{"compound": "PdZrSc2", "space_group": "P4/mmm, #123", "system": "+0.5% biaxial strain in the (001) plane", "method": "r2SCAN", "lattice constant a [Å]": 3.337, "lattice constant c [Å]": 7.505, "density [g/cm³]": 5.714, "mean distance to the nearest neighbour [Å]": 2.936, "shortest distance from Zr to its first shell of neighbours [Å]": 3.196, "longest distance from Zr to its first shell of neighbours [Å]": 3.337}
{"compound": "AuMg2N", "space_group": "R3m, #160", "method": "WC", "calculated band gap [eV]": 0.00}
{"compound": "zircon-type DyAsO4", "method": "HSE06", "remark": "4f levels left out", "calculated band gap [eV]": 6.08}
{"compound": "Li2MgIn", "space_group": "Fm-3m", "method": "r2SCAN", "interband ε2 (0.5 eV)": 27, "interband ε2 (0.75 eV)": 19, "interband ε2 (1 eV)": 5.8, "interband ε2 (1.25 eV)": 8.2, "interband ε2 (1.5 eV)": 14, "interband ε2 (2 eV)": 29}
{"compound": "MnBaNa2F6", "space_group": "R3, #146", "method": "r2SCAN+U", "net moment [μB per atom]": 0.50}
{"compound": "NaSr2PuTe4", "space_group": "P2/m", "method": "r2SCAN+rVV10", "field gradient Vzz (Na) [×10²¹ V/m²]": 0.117, "field gradient's asymmetry (Na)": 0.18, "quadrupole coupling size (Na) [MHz]": 0.294, "highest NQR line (Na) [MHz]": 0.148}
{"compound": "P21/m Pt6Si5(001) on P42/nmc ZrO2(101)", "method": "r2SCAN+rVV10", "shortest distance across [Å]": 1.70, "interface dipole [eV]": 0.783}
{"compound": "Ga2Pt3Sr3", "space_group": "Pnma, #62", "method": "r2SCAN", "mean Bader charge (Sr) [e]": 1.36, "mean Bader charge (Pt) [e]": -1.52, "mean Bader charge (Ga) [e]": 0.23}
{"compound": "Au5Ca4Si2", "space_group": "P2/m, #10", "method": "r2SCAN", "field gradient Vzz (Si) [×10²¹ V/m²]": -1.12}
{"compound": "NiCd6O8", "space_group": "Fm-3m, #225", "method": "r2SCAN+U", "field gradient Vzz (Cd) [×10²¹ V/m²]": 8.63, "field gradient's asymmetry (Cd)": 0.48, "field gradient Vzz (Ni) [×10²¹ V/m²]": 0.00}
{"compound": "SnAl3Au4Ca2", "space_group": "P-4m2, #115", "method": "r2SCAN", "volume [Å³ per atom]": 21.0}
{"compound": "DyPS4", "space_group": "I41/acd, #142", "system": "at 300 K", "method": "r2SCAN", "median free path (heat carriers) [nm]": 61, "median speed (heat carriers) [km/s]": 2.4, "median lifetime (heat carriers) [ps]": 19}
{"compound": "WMnFeAl", "space_group": "F-43m", "method": "HSE06", "remark": "without LO-TO splitting", "top optical phonon [cm⁻¹]": 367}
{"compound": "NaH2AsO4·H2O", "space_group": "P21/m", "system": "holes", "method": "HSE06 + SOC", "remark": "The holes are so heavy that they may hop rather than move in bands, which the calculation assumes", "Seebeck coefficient at 300 K (doping 1e+18 per cm³) [μV/K]": 780, "Seebeck coefficient at 300 K (doping 1e+19 per cm³) [μV/K]": 582, "Seebeck coefficient at 300 K (doping 1e+20 per cm³) [μV/K]": 384, "Seebeck coefficient at 300 K (doping 1e+21 per cm³) [μV/K]": 189}
{"compound": "Nb12O29(SeO4)", "space_group": "C2", "method": "HSE06", "calculated least direct gap [eV]": 3.59, "calculated band gap with spin-orbit coupling [eV]": 3.47}
{"compound": "RhPtZn3Sn2", "space_group": "P63/mmc", "method": "r2SCAN", "net moment [μB per atom]": 0.00}
{"compound": "LiScGeO4", "space_group": "Pnma", "method": "r2SCAN+U", "volume [Å³ per atom]": 11.3}
{"compound": "Mo2BaF8", "space_group": "Immm, #71", "method": "PBEsol", "remark": "not the ground state", "energy of formation [eV per atom]": -2.59}
{"compound": "Cu6Si", "space_group": "R-3m, #166", "method": "r2SCAN", "plasma frequency [eV]": 7.75, "rms Fermi velocity [×10⁵ m/s]": 9.98, "resistivity times mean free path [×10⁻¹⁶ Ω m²]": 8.30, "lowest plasma frequency [eV]": 7.33, "highest plasma frequency [eV]": 7.95, "resistivity times mean free path along best axis [×10⁻¹⁶ Ω m²]": 7.79}
{"compound": "InNi2Th", "space_group": "Pmma, #51", "method": "r2SCAN", "net moment [μB per atom]": 0.00}
{"compound": "PuCs4Cl6", "space_group": "Cmce, #64", "method": "r2SCAN+U", "magnetisation [T]": 0.16}
{"compound": "FeNi4Al", "space_group": "C2/m", "method": "r2SCAN", "plasma frequency [eV]": 3.61, "rms Fermi velocity [×10⁵ m/s]": 3.04, "resistivity times mean free path [×10⁻¹⁶ Ω m²]": 12.1, "lowest plasma frequency [eV]": 2.70, "highest plasma frequency [eV]": 4.36, "resistivity times mean free path along best axis [×10⁻¹⁶ Ω m²]": 7.88}
{"compound": "Sn2Ni5Li5O12", "space_group": "C2, #5", "method": "r2SCAN+U", "nearest neighbours (Ni–O) [Å]": 1.93, "nearest neighbours (Sn–O) [Å]": 2.03, "nearest neighbours (Li–O) [Å]": 2.04}
{"compound": "Sn4GaMg3Sr2", "space_group": "P-4m2, #115", "method": "r2SCAN", "permittivity at 633 nm (ε1)": 6.0, "permittivity at 633 nm (ε2)": 21}